## tetragonal ZrMn2Zn3 (P4/mmm, tetragonal), (001)-plane biaxial strain: -1%
PET-OMat-S (machine-learned potential) results
energy relative to the unstrained cell: 0.485 meV/atom
mean in-plane stress, positive in tension: -0.475 GPa

## orthorhombic AgInTeS (I2_12_12_1, orthorhombic), [100] axis strained uniaxially by +2%
PET-MAD-S 1.6+D3(BJ) (machine-learned potential) results
energy relative to the unstrained cell: 0.614 meV/atom
uniaxial stress, positive in tension: 0.360 GPa

## trigonal CdZn5S4Se2 (P3m1, trigonal), [11-20]–[1-100] shear strain: +1.12%
r²SCAN+D4 results
energy relative to the unstrained cell: 0.239 meV/atom
shear stress: 0.322 GPa

## monoclinic CsKAg2O4 (C2, monoclinic), (001)-plane biaxial strain: -1%
DFT-r2SCAN results
energy relative to the unstrained cell: 0.566 meV/atom
mean in-plane stress, positive in tension: -0.400 GPa

## BN (F-43m), +1.5% shear strain between [110] and [001]
DFT (LDA) results
energy relative to the unstrained cell: 1.916 meV/atom
shear stress: 7.170 GPa